Within DFT (PBEsol), HfVN2 (P-6) (on the lattice of NbVN2) is found to have a resistivity ρ at 300 K of 37.3 micro-ohm cm.
Within DFT (PBEsol), ZrRu2Si2 (I4/mmm) is found to have a resistivity ρ at 300 K of 22.6 micro-ohm cm.
Sc3B4 (Immm) was studied in DFT (PBEsol), where its resistivity ρ at 300 K equals 29.6 micro-ohm cm.
Within r2SCAN meta-GGA, Sr2NaLaIr (P4/mmm) (on the lattice of Sr2CaLaIr) is found to have a resistivity ρ at 300 K of 32.7 micro-ohm cm.
SrCu2Ga (R-3m) was studied in r2SCAN meta-GGA, where its resistivity ρ at 300 K equals 14.0 micro-ohm cm.
MgRhIr2 (Imm2) was studied in r2SCAN meta-GGA, where its resistivity ρ at 300 K equals 11.0 micro-ohm cm.
Within r2SCAN meta-GGA, Sc3GeSe2 (Immm) is found to have a resistivity ρ at 300 K of 20.0 micro-ohm cm.
Nb4C3 (I4/mmm) (on the lattice of W4C3) was studied in r2SCAN meta-GGA, where its resistivity ρ at 300 K equals 32.4 micro-ohm cm.
Within r2SCAN meta-GGA, LaCoSi3 (I4mm) is found to have a resistivity ρ at 300 K of 28.0 micro-ohm cm.
Within DFT (PBEsol), MgScRu (P-62m) is found to have a resistivity ρ at 300 K of 39.7 micro-ohm cm.
Within r2SCAN meta-GGA, Y5Ge4 (Cmce) is found to have a resistivity ρ at 300 K of 109.8 micro-ohm cm.
Within r2SCAN meta-GGA, V2CH (R-3m) is found to have a resistivity ρ at 300 K of 17.8 micro-ohm cm.
MAX-phase Ti2CGe (+0.5% biaxial strain in the (10-10) plane) was studied in DFT (PBEsol), where its resistivity ρ at 300 K equals 16.4 micro-ohm cm. As measured, unstrained Ti2CGe (211 MAX phase, P63/mmc) has a resistivity of 30 μΩ cm (300 K).
LuGeS (P4/nmm) was studied in r2SCAN meta-GGA, where its resistivity ρ at 300 K equals 20.8 micro-ohm cm.
TaMo2N3 (Amm2) was studied in DFT (PBEsol), where its resistivity ρ at 300 K equals 36.9 micro-ohm cm.
Within r2SCAN meta-GGA, NbPd6Zn (P4/mmm) is found to have a resistivity ρ at 300 K of 18.0 micro-ohm cm.
Within DFT (PBEsol), V2WC2 (R3m) is found to have a resistivity ρ at 300 K of 28.1 micro-ohm cm.
Within DFT (PBEsol), Sr2Cu (I4/mmm) (on the lattice of Sr2Au) is found to have a resistivity ρ at 300 K of 26.2 micro-ohm cm.
Li2MgGa (Fm-3m) was studied in r2SCAN meta-GGA, where its resistivity ρ at 300 K equals 10.6 micro-ohm cm.
Within r2SCAN meta-GGA, CaAuSi3 (I4mm) is found to have a resistivity ρ at 300 K of 26.2 micro-ohm cm.